Calculated properties

| formula | space group | system | method | result |
|---|---|---|---|---|
| Cu2HgSiTe3Se | Cm | at 300 K | r²SCAN+rVV10 | cubic forces at classical thermal displacements percent of harmonic 23; four phonon percent of heat carrying phonons scattering 22; tunnelling percent of conductivity 5 |
| IrPTe | P21/c | at 600 K | r2SCAN | cubic forces at classical thermal displacements percent of harmonic 15; four phonon percent of heat carrying phonons scattering 11; tunnelling percent of conductivity 1 |
| Ti3B4 | Immm | at 600 K | r2SCAN | cubic forces at classical thermal displacements percent of harmonic 17; four phonon percent of heat carrying phonons scattering 2; tunnelling percent of conductivity 1 |
| InNbTeO5(TeO3) | Pca21 | at 600 K | r2SCAN | cubic forces at classical thermal displacements percent of harmonic 20; four phonon percent of heat carrying phonons scattering 23; tunnelling percent of conductivity 63 |
| Ra2MgMoO6 | Fm-3m | at 600 K | r2SCAN | cubic forces at classical thermal displacements percent of harmonic 21; four phonon percent of heat carrying phonons scattering 10; tunnelling percent of conductivity 15 |
| Mg2ZnWN4 | I-42m | at 600 K | r2SCAN | cubic forces at classical thermal displacements percent of harmonic 21; four phonon percent of heat carrying phonons scattering 9; tunnelling percent of conductivity 2 |
| orthorhombic SiSe2 | - | at 300 K | r²SCAN+rVV10 | cubic forces at classical thermal displacements percent of harmonic 16; four phonon percent of heat carrying phonons scattering 19; tunnelling percent of conductivity 2 |
| β-GaSe | P63/mmc | at 600 K | r²SCAN+rVV10 | cubic forces at classical thermal displacements percent of harmonic 24; four phonon percent of heat carrying phonons scattering 18; tunnelling percent of conductivity 1 |
| BaCuTiS3 | Cmcm | at 300 K | r2SCAN | cubic forces at classical thermal displacements percent of harmonic 21; four phonon percent of heat carrying phonons scattering 9; tunnelling percent of conductivity 5 |
| Sr2MnHfSe5 | Cmc21 | at 300 K | r²SCAN+rVV10 | cubic forces at classical thermal displacements percent of harmonic 20; four phonon percent of heat carrying phonons scattering 13; tunnelling percent of conductivity 16 |
| Ba3Sr2Si2N6 | C2/c | at 600 K | r2SCAN | cubic forces at classical thermal displacements percent of harmonic 21; four phonon percent of heat carrying phonons scattering 16; tunnelling percent of conductivity 29 |
| ScIn3S6 | R3 | at 300 K | r2SCAN | cubic forces at classical thermal displacements percent of harmonic 19; four phonon percent of heat carrying phonons scattering 7; tunnelling percent of conductivity 9 |
| ABW-type CsAlSiO4 | - | at 300 K | r2SCAN | cubic forces at classical thermal displacements percent of harmonic 14 |
| Pd4Se | P-421c | at 300 K | r2SCAN | cubic forces at classical thermal displacements percent of harmonic 25; four phonon percent of heat carrying phonons scattering 10; tunnelling percent of conductivity 20 |
| BeS | P42/mnm | at 300 K | r2SCAN | cubic forces at classical thermal displacements percent of harmonic 17; four phonon percent of heat carrying phonons scattering 5; tunnelling percent of conductivity 0.00 |
| 1T-VCl2 | - | at 600 K | r²SCAN+U+rVV10 | cubic forces at classical thermal displacements percent of harmonic 29; four phonon percent of heat carrying phonons scattering 27; tunnelling percent of conductivity 1 |
| Sr5Ca3Te8 | R-3m | at 600 K | r²SCAN+rVV10 | cubic forces at classical thermal displacements percent of harmonic 28; four phonon percent of heat carrying phonons scattering 18 |
| chalcopyrite ZnGeP2 | I-42d | at 600 K | r2SCAN | cubic forces at classical thermal displacements percent of harmonic 23; four phonon percent of heat carrying phonons scattering 16; tunnelling percent of conductivity 1 |
| Zn5SeS4 | P3m1 | at 300 K | r2SCAN | cubic forces at classical thermal displacements percent of harmonic 21; four phonon percent of heat carrying phonons scattering 13 |
| BaWTeO5F2 | P21/c | at 300 K | r2SCAN | cubic forces at classical thermal displacements percent of harmonic 15; four phonon percent of heat carrying phonons scattering 14; tunnelling percent of conductivity 39 |
| UB2O6 | C2/c | at 300 K | r²SCAN+rVV10 | cubic forces at classical thermal displacements percent of harmonic 16 |
| NiFeTa4O12 | Cmmm | at 600 K | r²SCAN+U | cubic forces at classical thermal displacements percent of harmonic 20; four phonon percent of heat carrying phonons scattering 22; tunnelling percent of conductivity 26 |
| BaCa2Bi2 | P-3m1 | at 600 K | r²SCAN+rVV10 | cubic forces at classical thermal displacements percent of harmonic 29; four phonon percent of heat carrying phonons scattering 18; tunnelling percent of conductivity 4 |
| Sr3MnTiO7 | I4mm | at 600 K | r²SCAN+U | cubic forces at classical thermal displacements percent of harmonic 20; four phonon percent of heat carrying phonons scattering 15; tunnelling percent of conductivity 25 |